Calculated properties

crystal, space group, theory, remark, total magnetic moment [μB/formula unit]
FePdCu2, P4mm, r2SCAN meta-GGA, another spin order may be lower, 3.32
Ba3Np2O9Sc, Cm, r2SCAN meta-GGA, -, 1.00
MnTa, Cmmm, RPBE, another spin order may be lower, 0.54
GeIrLiNi, F-43m, r2SCAN meta-GGA, -, 0.00
LiPtSr2, Fm-3m, r2SCAN meta-GGA, -, 0.00
Li3TaO4, P2/c, r2SCAN meta-GGA, -, 0.00
Mn4N3, I4/mmm, r2SCAN meta-GGA, -, 0.8
CaMnP2W, I-4m2, DFT (PBEsol), another spin order may be lower, 2.22
Al7P8S32Tl, P-4, HSE06+D3, -, 0.00
Co2CuFe2Pt4, C2/m, GAM, another spin order may be lower, 11.29
Ca3Mg2O3Ru, P4/nmm, r2SCAN+rVV10, the magnetic order is undecided, 0.26
Sb7Te, P3m1, r2SCAN+rVV10, -, 0.00
As2Cl3SbSe3, P31m, r2SCAN+rVV10, -, 0.00
CuI2K4O2, Ibam, r2SCAN meta-GGA, -, 0.00
PrCoO3, P63mc, DFT (PBE), 4f moments left out, 0.00
AlBiKPd2, I4/mmm, r2SCAN+rVV10, -, 0.00
Hg3SeTe2, C2, r2SCAN+rVV10, -, 0.00
GeNi2O5Zn, Imma, r2SCAN+U, -, 0.00
CdMgO8Ti4, F-43m, DFT (PBE), another spin order may be lower, 2.89
Tl4Mn3InF12, Im-3m, r2SCAN+U, -, 0.00
BaIrO6Pt, P312, OFR2, other calculations of this phase find no net moment, 2.83
BiMn2S, C2/m, DFT-LDA, another spin order may be lower, 8.35
CeP2PuRh2, P-3m1, r2SCAN meta-GGA, -, 0.00
AlRhTm, Pnma, r2SCAN meta-GGA, 4f moments left out, 0.00